formula & space group & functional & remark & result \\
\hline
Au2BiSb2 & R-3m & r2SCAN+rVV10 & metallic, and in good metals electrons carry most of the heat & K/μ 10.4; longitudinal acoustic velocity 2.86 km s⁻¹; v$_{t}$ 0.83 km s⁻¹; average elastic wave velocity v$_{m}$ 0.95 km s⁻¹; Debye temperature 94 K; κ$_{L}$,min 0.28 W/m·K \\
Co$_{2}$Se$_{3}$Zr & #11 & r2SCAN+rVV10 & - & atomic volume 19.8 Å³ per atom \\